NiAgAl2 (R3m) by HSE12s+SOC => conventional cell volume (hexagonal axes) 178.1 Å³, number of atoms in the cell 12
FeCoGaAl (Pmmm) by r²SCAN => conventional cell volume 47.88 Å³, number of atoms in the cell 4